* AgZr₂Sc₃ in P4/mmm, #123: r²SCAN net magnetic moment μ 0.00 Bohr magnetons per atom
* PdRb₂OSe in Imm2, #44, shear strain of +1.8% between the [010] and [001] directions: HSE minimum optical phonon frequency ω_min at the Γ point (imaginary modes negative) 46.34 cm⁻¹
* V₂IrKO₈ in C2/m, #12: r²SCAN density of states at the Fermi level with spin-orbit coupling 0.18 per eV per atom, atomization energy per atom with SOC 5.27 eV/atom
* Ca₂Sr₂NaB₃N₆ in Fmmm, #69: rev-vdW-DF2 mean atomic volume 14.4 Å³ per atom